Computed values

Formula, Symmetry, Case, Method, Remark, Enthalpy of formation [eV atom⁻¹], measured
monoclinic gallium vanadium oxide GaV3O8, #8, -, r2SCAN+U, -, -2.33, -
triclinic zinc vanadium oxide Zn2V4O9, #2, -, r2SCAN+U, -, -2.25, -
orthorhombic titanium niobium molybdenum silicide Ti2NbMoSi4, #47, -, vdW-DF2, -, -0.11, -
monoclinic ordered Y3Ag2Al0.5Ga0.5, #12, -, DFT (LDA), doubtful: it includes the strain energy of another functional's geometry, -0.40, -
Mg11Hg4SnTe16, C222, no spin, HSEsol, -, -0.74, -
orthorhombic sodium indium chloride NaInCl4, #60, -, r2SCAN+rVV10, -, -1.69, -
rhombohedral Bi2Se3, -, -, "r2SCAN, corrected for spin-orbit coupling", -, -0.32, "formation enthalpy = -33.9 kcal/mol (298 K, free-energy function of solid estimated, Knudsen effusion)"
AgZnScF6, P-31c, -, DFT (r2SCAN), -, -2.97, -